DFT results

antifluorite Rb2S (space group Fm-3m, no. 225), [001] axis strained uniaxially by +1.5% by r²SCAN => energy relative to the unstrained structure 0.621 meV/atom, stress along the uniaxial loading direction (positive for tension) 0.360 GPa
antiperovskite Na3OCl, biaxially strained by +0.5% in the (001) plane by optB86b-vdW => energy relative to the unstrained structure 0.186 meV/atom, mean biaxial stress (tension positive) 0.422 GPa
AlN, +1% biaxial (0001) strain at constant perpendicular cell length by PBE+D4 => energy relative to the unstrained structure 3.183 meV/atom, mean biaxial stress (tension positive) 5.021 GPa
MgHgZnTe3 (space group P3m1, no. 156), biaxially strained by -4.5% in the (0001) plane by LDA => energy relative to the unstrained structure 33.37 meV/atom, mean biaxial stress (tension positive) -3.956 GPa
Co5Pd (space group R32), -2% uniaxial strain along [1-100] by EAM (force field) => energy relative to the unstrained structure 2.363 meV/atom, stress along the uniaxial loading direction (positive for tension) -3.355 GPa
GeSi3 (space group P3m1), -1.6% biaxial strain in the (0001) plane by PET-OMat-S (machine-learned potential) => energy relative to the unstrained structure 6.923 meV/atom, mean biaxial stress (tension positive) -3.391 GPa
layered LiCoO2, biaxially strained by -1.2% in the (0001) plane by PET-OMat-S (machine-learned potential) => energy relative to the unstrained structure 2.800 meV/atom, mean biaxial stress (tension positive) -4.664 GPa
monoclinic CoGe (space group C2/m, no. 12), biaxially strained by +2.4% in the (001) plane by LDA (remark: doubtful) => energy relative to the unstrained structure 15.10 meV/atom
D022 NbAl3 (space group I4/mmm), +2% uniaxial strain along [110], other dimensions held by PET-MAD-S 1.6 (machine-learned potential) => energy relative to the unstrained structure 5.510 meV/atom, stress along the uniaxial loading direction (positive for tension) 5.432 GPa
rock salt SrSe, +3% biaxial (001) strain at constant perpendicular cell length by GGA-PBEsol => energy relative to the unstrained structure 17.70 meV/atom, mean biaxial stress (tension positive) 2.980 GPa
thortveitite-type Cd2As2O7, [001] axis strained uniaxially by -3.6% by GGA-PBEsol => energy relative to the unstrained structure 3.756 meV/atom, stress along the uniaxial loading direction (positive for tension) -2.193 GPa
cubic perovskite CsCdF3, biaxially strained by -1% in the (001) plane by LDA => energy relative to the unstrained structure 1.682 meV/atom, mean biaxial stress (tension positive) -1.669 GPa
Na2O (space group Fm-3m), -3% uniaxial strain along [001], other dimensions held by optB88-vdW => energy relative to the unstrained structure 4.653 meV/atom, stress along the uniaxial loading direction (positive for tension) -3.401 GPa
In2GaAs3 (space group P63mc, no. 186), biaxially strained by -0.5% in the (0001) plane by PBEsol+D3(BJ) => energy relative to the unstrained structure 0.648 meV/atom, mean biaxial stress (tension positive) -0.680 GPa
alpha-BeSO4, biaxially strained by +1.2% in the (001) plane by PET-MAD-S 1.6 (machine-learned potential) => energy relative to the unstrained structure 0.512 meV/atom, mean biaxial stress (tension positive) 0.578 GPa
ordered GaP0.5As0.5 (space group P3m1, no. 156), +2.4% biaxial (0001) strain at constant perpendicular cell length by GFN1-xTB (tight binding) => energy relative to the unstrained structure 12.22 meV/atom, mean biaxial stress (tension positive) 3.308 GPa
tetragonal PbTiO3 (space group P4mm, no. 99), [001] axis strained uniaxially by -0.5% by PET-MAD-S 1.6 (machine-learned potential) => energy relative to the unstrained structure 0.007 meV/atom, stress along the uniaxial loading direction (positive for tension) -0.058 GPa
zinc blende BeSe (space group F-43m, no. 216), [110] axis strained uniaxially by -2.4% by SCAN => energy relative to the unstrained structure 4.731 meV/atom, stress along the uniaxial loading direction (positive for tension) -3.697 GPa
BN (space group F-43m), -4.5% biaxial strain in the (001) plane by GGA-PBE => energy relative to the unstrained structure 72.40 meV/atom, mean biaxial stress (tension positive) -46.03 GPa
InP, [001] axis strained uniaxially by -1.5% by CHGNet 0.3.0 (machine-learned potential) => energy relative to the unstrained structure 0.425 meV/atom, stress along the uniaxial loading direction (positive for tension) -0.197 GPa
KF (space group Fm-3m), +1% biaxial strain in the (001) plane by PBEsol+D3(BJ) => energy relative to the unstrained structure 1.086 meV/atom, mean biaxial stress (tension positive) 0.923 GPa
rock salt InTe, -3% biaxial (111) strain at constant perpendicular cell length by vdW-DF-C09 (remark: doubtful) => energy relative to the unstrained structure 18.02 meV/atom
2H-SiC (space group P63mc), -2.25% biaxial strain in the (10-10) plane, other dimensions held by GFN1-xTB (tight binding) => energy relative to the unstrained structure 19.25 meV/atom, mean biaxial stress (tension positive) -12.67 GPa
NaYSe2 (space group R-3m, no. 166), biaxially strained by -0.8% in the (0001) plane by revPBE => energy relative to the unstrained structure 1.014 meV/atom, mean biaxial stress (tension positive) -0.745 GPa